DFT-LDA gives stannite CFTS a conventional cell volume of 297.3 Å³, a number of atoms in the cell of 16 and a volume per atom of 18.58 Å³.